Computed values

r2SCAN+rVV10 run on Sc1 Se1 Te1(001) surface [Cmcm, no. 63], outermost layer Sc1 Se1 Te1, subsurface Sc1 Se1 Te1 finished: tensile surface stress averaged over directions = 0.5 N/m
DFT (r2SCAN) run on MgRh3Al2 [P4/mmm], (100) surface, ending in half a plane of Rh over MgAl2 finished: tensile surface stress averaged over directions = 1.2 N/m
DFT (r2SCAN) run on Yb-Mo-Al compound YbMo2Al4 [I4/mmm, no. 139], (101) face, outermost layer a half-occupied layer of Yb, subsurface Mo finished: tensile surface stress averaged over directions = 1.5 N/m
DFT (r2SCAN) run on Fe3AlSi2 (iron aluminum silicide) [P4/mmm, no. 123], (100) face, outermost layer a half-occupied layer of AlSi2, subsurface 3 Fe finished: tensile surface stress averaged over directions = 2.5 N/m
r2SCAN+rVV10 run on CdIn2SnAs4 [I-42m], (001) surface, ending in half a plane of In over 2 As finished: tensile surface stress averaged over directions = 0.4 N/m
DFT (r2SCAN) run on Mg-Ni-Sn compound MgNi2Sn2 [Pmmn, no. 59], (010) face, outermost layer MgNi2Sn2, subsurface MgNi2Sn2 finished: tensile surface stress averaged over directions = 1.7 N/m
r2SCAN+U run on 1:2 ordered perovskite Ba3CoNb2O9(01-12) surface, outermost layer a half-occupied layer of O, subsurface BaNbO finished: tensile surface stress averaged over directions = 0.8 N/m
r2SCAN+rVV10 run on CaAgSb (calcium silver antimonide) [P63mc, no. 186], (11-20) face, outermost layer CaAgSb, subsurface CaAgSb finished: tensile surface stress averaged over directions = 0.4 N/m
DFT (r2SCAN) run on Mn2Fe21B6 (manganese iron boride) [Fm-3m, no. 225], (100) face, outermost layer a half-occupied layer of Mn, subsurface B finished: tensile surface stress averaged over directions = 2.1 N/m
DFT (r2SCAN) run on FeRh4Ge2 (iron rhodium germanide) [R-3m, no. 166], (10-11) face, outermost layer Rh, subsurface Ge, Rh and Fe finished: tensile surface stress averaged over directions = 1.5 N/m
DFT (r2SCAN) run on Ca5Ir3O12 (calcium iridium oxide) [P-62m, no. 189], (10-10) face, outermost layer O, subsurface O and CaIr finished: tensile surface stress averaged over directions = 0.2 N/m
DFT (r2SCAN) run on Ge1 Sc6 Te5(131) surface [C2/m, no. 12], outermost layer Sc, subsurface Sc4GeTe5 finished: tensile surface stress averaged over directions = 1.8 N/m
r2SCAN+rVV10 run on MgHg2Cd2Te5 (magnesium mercury cadmium telluride) [I-4m2, no. 119], (1110) face, outermost layer MgHg2Cd2Te5, subsurface MgHg2Cd2Te5 finished: tensile surface stress averaged over directions = 0.3 N/m
DFT (r2SCAN) run on Ba-Pt compound BaPt2 [Fd-3m, no. 227], (110) face, outermost layer a half-occupied layer of Pt, subsurface BaPt finished: tensile surface stress averaged over directions = 1.1 N/m
DFT (r2SCAN) run on MnP-type IrSi(100) surface [Pnma, no. 62], outermost layer a half-occupied layer of Ir, subsurface Si finished: tensile surface stress averaged over directions = 0.3 N/m
r2SCAN+rVV10 run on ordered Hg0.5Cd0.5Te(100) surface [P-4m2, no. 115], outermost layer a half-occupied layer of HgTe, subsurface CdTe finished: tensile surface stress averaged over directions = 0.2 N/m